Crystal & Symmetry & Case & Functional & Remark & Result \\
\hline
monoclinic BaTaF7 & P2_1/m, #11 & electron carriers & r²SCAN + spin-orbit coupling & The electrons are so heavy that they may hop rather than move in bands, which the calculation assumes & Seebeck coefficient at 600 K (doping 1e+18 per cm³) -823 μV/K; Seebeck coefficient at 600 K (doping 1e+19 per cm³) -625 μV/K; Seebeck coefficient at 600 K (doping 1e+20 per cm³) -426 μV/K; Seebeck coefficient at 600 K (doping 1e+21 per cm³) -225 μV/K \\
rhombohedral HfS$_{2}$ & R$\bar{3}$m & - & r²SCAN + spin-orbit coupling & The undoped crystal's own electrons and holes change the coefficient by 10 μV/K or more up to 10¹⁸ per cm³ at 900 K, and the second set's often at heavier doping and lower temperature too. Those values hang on the gap, and on giving electrons and holes the same relaxation time. r2SCAN usually makes a gap too narrow. HSE06 gives these bands a gap of 1.75 eV & undoped Seebeck coefficient with scattering by density of states (600 K) -602 μV/K; undoped Seebeck coefficient with scattering by density of states (900 K) -368 μV/K \\
monoclinic Ag$_{32}$RhSn$_{7}$Se$_{32}$ & Cm & - & r²SCAN+rVV10 & - & shear modulus 11 GPa; Young's modulus 29 GPa \\
tetragonal Fr$_{2}$MoOCl$_{5}$ & I4mm & - & r²SCAN+U+rVV10 & - & distance to the next valence band of its spin 0.24 eV \\
Tl3U3TcS8 & R-3m & - & r²SCAN+rVV10 & - & sizes of spin moments (with spin-orbit coupling, U) 2.00 μB; sizes of spin moments (with spin-orbit coupling, Tc) 0.97 μB \\
rhombohedral KBe$_{2}$BO$_{3}$F$_{2}$ & R$\bar{3}$c & +4.5% [11$\bar{2}$0]/[0001] shear strain & MACE-MPA-0 (machine-learned potential) & - & energy relative to the unstrained cell 1.268 meV/atom; shear stress 0.720 GPa \\
triclinic K$_{2}$MgMo$_{2}$O$_{8}$·2H$_{2}$O & P$\bar{1}$ & - & r²SCAN shifted to the HSE06 gap & - & onset of direct absorption at 1 per μm 5.95 eV; theoretical onset above band gap 0.03 eV; onset of direct absorption at 10 per μm 6.08 eV; direct absorption at 589 nm 0.00 per μm; efficiency of an ideal solar cell 0.5 μm thick by direct absorption 0.0 % \\
triclinic AgGa$_{6}$Al & P$\bar{1}$ & - & DFT (r2SCAN) & - & formation energy 0.1 eV/atom \\
TlPd3O4 & Fm-3m & - & DFT (r2SCAN) & - & electrons per atom (filled shells, O 2p) 4.9; band centre from the valence band top (filled shells, O 2p) -4.16 eV \\
triclinic RbLi2SnF8 & P-1, #2 & - & DFT (r2SCAN) & - & nearest neighbours (Li–F) 1.94 Å; nearest neighbours (F–F) 1.95 Å; nearest neighbours (Sn–F) 1.96 Å; nearest neighbours (Rb–F) 2.80 Å \\
4H-SiC & - & Si$_{\mathrm{C}}$–S$_{\mathrm{C}}$ pair & DFT (r2SCAN) & - & transition level above valence band (+2/+1) 2.09 eV; transition level above valence band (+1/0) 2.34 eV \\
HfZr3 & P6/mmm & (11-20) surface, slab: large & BEEF-vdW, on RPBE's structures & - & adsorption energy of H by BEEF-vdW -1.02 eV \\
monoclinic Sr$_{6}$CoRu$_{2}$O$_{12}$ & C2/m & 600 K & r²SCAN+U & - & cubic forces at classical thermal displacements percent of harmonic 22; four phonon percent of heat carrying phonons scattering 23 \\
hexagonal La$_{3}$MgAlS$_{7}$ & P6$_{3}$ & Ca$_{\mathrm{La}}$ defect, growth conditions most conducive to defect formation & r²SCAN with HSE06 band edges & - & formation energy with Fermi level in mid gap 0.06 eV \\
LaNiRhSbP & P4/nmm & (001) surface, ending in half a plane of La over Sb & DFT (r2SCAN) & - & work function 2.4 eV \\
CuPdSe4 & P2/c & - & DFT (r2SCAN) & - & mean interband ε2 from 800 to 2500 nm 15 \\
trigonal CsNiRhCl$_{6}$ & P$\bar{3}$1m & +4.5% [11$\bar{2}$0]/[1$\bar{1}$00] shear strain & DFT (PBEsol) & - & mean distance to the nearest neighbour 2.422 Å; shortest distance from Ni to its first shell of neighbours 2.302 Å; longest distance from Ni to its first shell of neighbours 2.364 Å \\
B6As5Sb & Cm & - & hybrid DFT (HSE06) & - & theoretical smallest direct gap 1.754 eV \\
rhombohedral CuNiSn$_{4}$ & R$\bar{3}$m & - & DFT (PBEsol) & - & lowest optical phonon at the zone centre (negative if imaginary) 67.72 cm⁻¹ \\
MoIr & - & (110) film, about 10 Å thick ({100} on the underlying cubic axes), with Co for the outermost Ir & DFT (PBEsol) & doubtful & largest spin moment on one atom 0.786 μB \\
Hf6NiP2 & P-62m & - & DFT (r2SCAN) & - & absorption of a small sphere in water (400 to 700 nm) 14 μm²/μm³; absorption of a small sphere in water (700 to 1350 nm) 4.3 μm²/μm³ \\
bixbyite In$_{2}$O$_{3}$ & Ia$\bar{3}$ & Mo$_{\mathrm{In}}$–Mg$_{\mathrm{In}}$ pair & PBE0 & - & binding energy (positive if they attract) (Mg_In(-1) + Mo_In(+3) → Mg_In–Mo_In(+2)) 1.22 eV; binding energy (positive if they attract) (Mg_In(-1) + Mo_In(+2) → Mg_In–Mo_In(+1)) 0.86 eV \\
K2NiF4-type Ba$_{2}$ZrO$_{4}$ & - & F$_{\mathrm{O}}$ defect, Wyckoff 4e, fractional coordinates (0, 0, 0.16), defect formation energy minimized over allowed chemical potentials & r²SCAN with HSE06 band edges & further charges may be stable & formation energy with Fermi level in mid gap -1.28 eV \\
Si$_{33.33}$O$_{66.67}$ glass (at.%) & - & Br$_{\mathrm{i}}$ defect, mean across sites & hybrid DFT (HSE06) & this method missed its lab check; a learned potential made the glass; HSE06 spreads holes too much in silica; often inside a band & vertical level above valence band (charge 0 to +1) -0.11 eV; vertical level below conduction band (charge 0 to +1) 7.59 eV \\